- B2Pt2Rb [Fddd, No. 70]: r²SCAN density 9.98 g/cm³, cohesive energy 5.06 eV/atom, states at Fermi level 0.22 per eV per atom
- LaRh2Ga [Cmcm]: GGA-PBE density 8.95 g/cm³, energy above competing phases 133 meV/atom, cohesive energy 5.22 eV/atom, states at Fermi level 0.66 per eV per atom
- BaO6SnSrTi [P4/mmm, No. 123], 2/2 SL: LDA hole mass (harmonic mean over directions) 1.401 m_e
- FHNa2 [P4/mmm, No. 123]: PET-MAD-S 1.6 (machine-learned potential) elastic Debye temperature 508.7 K
- KNaO3Ti [C2/c, No. 15]: HSE computed band gap 5.5 eV
- Ag2Se (silver selenide) [R-3m, No. 166]: r2SCAN+rVV10 density 6.64 g/cm³, cohesive energy 2.89 eV/atom, states at Fermi level 0.029 per eV per atom; vs observed: Ag2Se (P212121): cohesive energy 2.91 eV per atom (heats of formation); Ag2Se (orthorhombic, P212121): density 8.2 g/cm³
- Mo3WS4Te4, sheet: r²SCAN (remark: doubtful: the cell and its end members may not have kept one structure) energy of mixing from WSTe and MoSTe as such sheets -2.376 meV/atom
- 20% GaSb-alloyed GaAs:Be (N_Be = 10^18.16 cm⁻³, T_growth = 400 °C, anion share = 0.55): VASP (PBEsol with hybrid band edges) log10 of the holes per cm³ 18.16, acceptor level 0.0182 eV, supersaturation -0.249 eV
- Au5Cs3Te4 [C2/m, No. 12]: r2SCAN+rVV10 formation energy -0.6 eV per atom
- Ca2Zr2S5 [P-3m1], wavelength: 633, thickness: 10: GGA-PBE least plasma energy over polarisations 0.51 eV, reflectance at 633 nm 10 %, plasmonic quality −ε1/ε2 at 633 nm 0.00, lightness L* 51, redness a* -12, yellowness b* -14
- KO3W [Pm-3m, No. 221]: GGA-PBE computed band gap 0.0 eV
- K3Ni2F7 [I4/mmm]: r2SCAN+U computed least direct gap 5.23 eV
- Cr2IBrCl2 [Pm]: r2SCAN+rVV10 largest atomic moment 3.45 μB, magnetisation 0.00 T, lead of parallel spins over the best other order -16 meV per magnetic atom
- Nb2Rh3Zr3 [P6_3/mcm, No. 193]: GGA-PBE formation energy -0.5 eV per atom
- AgF8Ru [P-1, No. 2]: GGA-PBE density 3.64 g/cm³, energy above competing phases 77 meV/atom, cohesive energy 3.26 eV/atom
- CsFeS3Sn [Fmm2, No. 42]: r2SCAN linear response, Monte Carlo Néel temperature by linear response 525 K